Computed values

[the learned potential PET-OMATPES, at its own relaxed structure and not DFT's] ThFeCoAs₂ in P4/nmm: volume in a learned potential, at its own relaxed structure = 16.15 Å³ per atom, formation energy in a learned potential, at its own relaxed structures = -0.665 eV per atom, energy above rivals in a learned potential, at its own relaxed structures = 185 meV per atom
[r²SCAN] ThTi2N4 in I-42d: net moment = 0.00 μB/atom